| compound | space group | theory | CIELAB lightness L* | a* value | yellowness (b*) | CIELAB chroma C* |
|---|---|---|---|---|---|---|
| Ca2MgIn6 | P-3m1 | r²SCAN | 87 | 2 | 0.00 | 2 |
| BaPt4Sn2 | I4/mcm | r²SCAN | 73 | 2 | 4 | 4 |
| As4Ca2NiPd3 | P-4m2 | r²SCAN | 75 | 5 | 19 | 20 |
| As4CuLa2Ni3 | P-4m2 | r²SCAN | 74 | -3 | 1 | 3 |
| Br4FPu2 | R-3m | r2SCAN+U | 44 | 0.00 | -4 | 4 |
| Ag5Au6Pd | C2/m | r²SCAN | 86 | 1 | 18 | 18 |
| BaIrMg3 | Pm-3m | r²SCAN | 71 | -2 | -7 | 8 |
| Ir2Sn4Sr3 | C2/m | r²SCAN | 72 | 1 | 1 | 2 |
| Au4Ga2In | R-3m | r²SCAN | 91 | 1 | -1 | 1 |
| AgGeSr | P-6m2 | r²SCAN | 74 | 5 | 0.00 | 5 |
| IrCuZn | P3m1 | r²SCAN | 84 | -1 | 1 | 2 |
| La2Rh2Zn | Immm | r²SCAN | 74 | -1 | 0.00 | 1 |
| Cu4LaY3 | P4/mmm | r²SCAN | 71 | 1 | 7 | 7 |
| ordered GeTe0.5Se0.25S0.25 | Fmm2 | r2SCAN+rVV10 | 84 | 1 | 0.00 | 1 |
| In2Pd3Sc | P4/mmm | r²SCAN | 76 | 0.00 | 10 | 10 |
| RhScY | P2_1/m | r²SCAN | 72 | 5 | -4 | 6 |